We ran r2SCAN on Ag1 Ni3 Pd1 Sn1 in R3m, #160 and found that its unit cell volume (hexagonal axes) is 256.1 Å³ and its number of formula units Z is 3. When inverse Heusler Mn2RuSn in F-43m, #216 is calculated with TM, the conventional cell volume is 241.3 Å³ and the number of formula units Z is 4. When NaInO2 in R-3m is calculated with optB88-vdW, the cell volume (hexagonal axes, Z = 3) is 151.6 Å³. We ran LDA on Sn3Ge3Se2STe3 in Cm and found that its cell volume V (Z = 2) is 620.0 Å³ and its volume per atom is 25.83 Å³. When Ir5 Rh3 in P4/mmm, #123 is calculated with r2SCAN+rVV10, the unit cell volume (Z = 1) is 111.2 Å³. When Ca1 Ga1 Pd1 in Pnma, #62 is calculated with r2SCAN, the unit cell volume is 241.3 Å³ and the number of atoms in the cell is 12. When N2 Ru1 in Pnnm, #58 is calculated with HSEsol, the cell volume is 51.71 Å³ and the number of atoms in the cell is 6. When Eu1 Mn1 O3 in Pnma, #62 is calculated with HSEsol, the unit cell volume is 227.2 Å³, the number of atoms in the cell is 20 and the volume per atom is 11.36 Å³. We ran r2SCAN+D3(BJ) on S4 Se2 Sn1 Ta2 in C2/m, #12 and found that its unit cell volume is 391.0 Å³ and its number of atoms in the cell is 18. When half-Heusler ScPtSn is calculated with r2SCAN, the unit cell volume (12 atoms) is 259.4 Å³. When Ge2 Se1 Sn1 Te2 in Cm, #8 is calculated with PBEsol, the cell volume V (Z = 2) is 315.0 Å³. We ran r2SCAN on Ag1 F2 Na1 in P2_1/m, #11 and found that its cell volume is 106.6 Å³ and its number of atoms in the cell is 8. When Fe1 O8 Sn6 Zn1 in F-43m, #216 is calculated with r2SCAN+rVV10, the unit-cell volume is 961.9 Å³, the number of atoms in the cell is 64 and the volume per atom is 15.03 Å³. We ran PBEsol on MgCdY6Zn4 in P4/mmm and found that its unit-cell volume (Z = 1) is 277.8 Å³ and its volume per atom is 23.15 Å³. When Ag3 Na1 S4 Zr1 in P-43m, #215 is calculated with MACE-MPA-0 (machine-learned potential), the volume of the conventional unit cell (9 atoms) is 235.0 Å³. When C1 Se2 in P4_2/mnm, #136 is calculated with HSE06+D3, the unit cell volume (6 atoms) is 214.0 Å³.